{"compound": "Ti₄N₅", "space_group": "I4/m, No. 87", "system": "anion: N", "method": "DFT-r2SCAN", "energy of hydrolysis to NH3 [eV per H₂O]": -0.96}
{"compound": "Sb(0001)/Ta₂AlC(0001) interface", "method": "r²SCAN+rVV10", "work of separation [J/m²]": 2.09, "shortest distance across [Å]": 2.71, "contact potential [eV]": -1.12}
{"compound": "MgCr7(SO4)12", "space_group": "P1", "method": "r²SCAN+U", "mean Bader basin volume (Mg) [Å³]": 4.5, "mean Bader basin volume (Cr) [Å³]": 7.6, "mean Bader basin volume (S) [Å³]": 3.4, "mean Bader basin volume (O) [Å³]": 14.9}
{"compound": "C22H32N2O5", "space_group": "P1", "method": "r²SCAN+rVV10 shifted to the HSE06 gap", "refractive index at 589 nm (at 22° from c)": 1.56, "refractive index at 589 nm (at 43° from a)": 1.66, "refractive index at 589 nm (at 20° from b)": 1.70}
{"compound": "PaRuAsH", "space_group": "P4/nmm, No. 129", "method": "DFT-r2SCAN", "field gradient Vzz (Ru) [×10²¹ V/m²]": -1.53, "field gradient's asymmetry (Ru)": 0.00, "quadrupole coupling size (Ru) [MHz]": 17.1, "highest NQR line (Ru) [MHz]": 5.12, "field gradient Vzz (As) [×10²¹ V/m²]": 2.06, "field gradient's asymmetry (As)": 0.00}
{"compound": "CaLa₂Cu", "space_group": "R3̄m, No. 166", "method": "PET-OMat-S (machine-learned potential)", "shear modulus (Hill average) [GPa]": 6.28, "Young's modulus (Hill average) [GPa]": 17.30, "elastic constant C11 [GPa]": 33.46, "elastic constant C12 [GPa]": 15.94, "elastic constant C13 [GPa]": 18.34, "elastic constant C33 [GPa]": 40.59}
{"compound": "SrMn₃(AsO₄)₃", "space_group": "Imma, No. 74", "method": "r²SCAN+U", "net moment [μB/atom]": 0.0}
{"compound": "NbO(110)/Ta₂Ni(110) interface", "method": "r²SCAN+rVV10", "work of separation [J/m²]": 4.08, "shortest distance across [Å]": 1.99, "contact potential [eV]": -1.28}
{"compound": "zinc-blende gallium arsenide", "system": "Hᵢ-Va_{As} associate", "method": "DFT-r2SCAN", "remark": "v_As–H_i can rearrange into a lower defect", "metastable transition level above valence band (+2/+1) [eV]": 0.53, "metastable transition level above valence band (+1/0) [eV]": 0.15, "metastable transition level above valence band (0/-1) [eV]": 0.92}
{"compound": "La2Pd2Al3", "space_group": "C2/m", "method": "DFT-r2SCAN", "shear modulus [GPa]": 34.9, "Young's modulus [GPa]": 91.9, "Poisson ratio": 0.32, "density [g/cm³]": 6.28, "hydrostatic bulk modulus [GPa]": 82.4, "universal anisotropy index": 0.65}
{"compound": "MgPtAu₂O₄", "space_group": "P2/m, No. 10", "method": "r²SCAN+SOC", "remark": "The undoped crystal's own electrons and holes change the coefficient by 10 μV/K or more up to 10¹⁹ per cm³ at 300 K, up to 10¹⁹ at 600 K and up to 10²⁰ at 900 K, and the second set's often at heavier doping and lower temperature too. Those values hang on the gap, and on giving electrons and holes the same relaxation time. r2SCAN usually makes a gap too narrow. HSE06 gives these bands a gap of 0.75 eV", "undoped Seebeck coefficient (300 K) [μV/K]": 64, "undoped Seebeck coefficient (600 K) [μV/K]": 32, "undoped Seebeck coefficient (900 K) [μV/K]": 15}
{"compound": "La₂YAg₆", "space_group": "P6/mmm, No. 191", "method": "DFT-r2SCAN", "field gradient Vzz (La) [×10²¹ V/m²]": 9.41, "field gradient's asymmetry (La)": 0.00, "quadrupole coupling size (La) [MHz]": 46.9, "highest NQR line (La) [MHz]": 10.0, "field gradient Vzz (Y) [×10²¹ V/m²]": -0.90, "field gradient's asymmetry (Y)": 0.00}
{"compound": "Ta₃CoB₅", "space_group": "Amm2, No. 38", "system": "(115) facet", "method": "DFT-r2SCAN", "surface energy [J/m2]": 2.7}
{"compound": "C₁₁H₁₆N₂O₃", "space_group": "P1̄, No. 2", "method": "r²SCAN+rVV10 shifted to the HSE06 gap", "onset of direct absorption at 1 per μm [eV]": 4.22, "theoretical onset above band gap [eV]": 0.06, "onset of direct absorption at 10 per μm [eV]": 4.23, "direct absorption at 589 nm [per μm]": 0.00, "efficiency of an ideal solar cell 0.5 μm thick by direct absorption [%]": 0.0}
{"compound": "SrAu₂SnSe₄", "space_group": "I222, No. 23", "system": "Li_{Sr} center", "method": "r²SCAN+rVV10 with HSE06 band edges", "transition level above valence band (0/-1) [eV]": 0.04, "transition level below conduction band (0/-1) [eV]": 1.27}
{"compound": "MnAu₃Zn₅", "space_group": "P6₃/mcm, No. 193", "method": "DFT-r2SCAN", "energy of formation [eV/atom]": -0.2}
{"compound": "PbSi3CGe3", "space_group": "Amm2", "system": "+2.25% biaxial strain in the (010) plane", "method": "DFT-r2SCAN", "lowest optical phonon at the zone centre (negative if imaginary) [cm⁻¹]": 49.72}
{"compound": "CsKCrO₄", "space_group": "P2₁/m, No. 11", "method": "DFT-r2SCAN", "nearest neighbours (Cr–O) [Å]": 1.64, "nearest neighbours (K–O) [Å]": 2.69, "nearest neighbours (Cs–O) [Å]": 3.15}
{"compound": "Na₄Ba₅Pb₂Sb₄", "space_group": "P3̄m1, No. 164", "method": "optB86b-vdW", "net moment [μB/atom]": 0.0}
{"compound": "RbNdF4", "space_group": "Pnma", "method": "r²SCAN shifted to the HSE06 gap", "refractive index at 589 nm (along a)": 1.53, "refractive index at 589 nm (along b)": 1.54, "refractive index at 589 nm (along c)": 1.54}
{"compound": "amorphous Zr₀.₅₄Hf₀.₃₈Ba₀.₀₈O₁.₉₂", "method": "r²SCAN+rVV10", "remark": "a learned potential made the glass", "density [g/cm³]": 6.91}
{"compound": "InGa₂S₄", "space_group": "Imm2, No. 44", "system": "(010) facet", "method": "r²SCAN+rVV10", "remark": "perhaps lowered by a distortion", "surface energy [J/m2]": 0.6}
{"compound": "ScNiP", "space_group": "Pnma, No. 62", "method": "DFT-r2SCAN", "shear modulus [GPa]": 97.3, "Young's modulus [GPa]": 242, "Poisson ratio": 0.24, "density [g/cm³]": 5.39, "hydrostatic bulk modulus [GPa]": 158, "universal anisotropy index": 0.06}
{"compound": "Ni2Co5Cu", "space_group": "Cmmm", "method": "PBEsol+DMFT", "largest lasting moment of a d shell in the paramagnet [μB]": 0.920, "largest instantaneous moment of a d shell [μB]": 1.637, "mass enhancement of the quasiparticles": 2.390}
{"compound": "LiBiF4", "space_group": "I41/a", "system": "(101) surface, ending in F over Li, from the bulk band edges", "method": "DFT-HSE06", "surface electron affinity [eV]": 2.2}
{"compound": "C₁₃H₁₀Cl₂N₂PdS", "space_group": "P1̄, No. 2", "method": "r²SCAN+rVV10 shifted to the HSE06 gap", "refractive index at long wavelengths": 2.11, "electronic permittivity": 4.46, "refractive index at 589 nm": 2.44, "birefringence at long wavelengths": 0.838, "birefringence at 589 nm": 1.378, "onset of direct absorption at 1 per μm [eV]": 2.33}
{"compound": "ordered Zr₃In₀.₅Ga₀.₅", "space_group": "P4/mmm, No. 123", "method": "DFT-r2SCAN", "energy of formation [eV/atom]": -0.3}
{"compound": "CsRbZnSn", "space_group": "P2₁/m, No. 11", "method": "DFT-r2SCAN", "field gradient Vzz (Cs) [×10²¹ V/m²]": -4.84, "field gradient's asymmetry (Cs)": 0.53, "quadrupole coupling size (Cs) [MHz]": 0.401, "highest NQR line (Cs) [MHz]": 0.084, "field gradient Vzz (Rb) [×10²¹ V/m²]": 1.37, "field gradient's asymmetry (Rb)": 0.09}
{"compound": "VPd₃", "space_group": "P4/mmm, No. 123", "method": "LDA (VWN)", "density of states within about 0.4 eV of the Fermi level [states/eV per atom]": 1.014}
{"compound": "CdSn₂Se₂Te", "space_group": "P3m1, No. 156", "system": "(0001) plane strained biaxially by +1.5%", "method": "PET-MAD-S 1.6 (machine-learned potential)", "lowest optical phonon at the zone centre (negative if imaginary) [cm⁻¹]": 33.50}
{"compound": "CoGe₂ (cobalt digermanide)", "space_group": "Cmce, No. 64", "system": "(210) facet, spin polarisation off", "method": "DFT-r2SCAN", "work function [eV]": 4.8}
{"compound": "CsHoZnTe₃", "space_group": "Cmcm, No. 63", "system": "Mg_{Ho} center", "method": "r²SCAN+rVV10 with HSE06 band edges", "remark": "further charges may be stable", "emission width at 300 K (electron capture at charge 0) [eV]": 0.48}